Simulation summary

DFT-r2SCAN run on La4Ga [P-421c] finished: Vzz at the La nucleus = -18.4 ×10²¹ V/m², (Vxx − Vyy)/Vzz at the La site = 0.28, magnitude of the La quadrupole coupling constant = 91.7 MHz, highest-frequency La NQR line = 19.5 MHz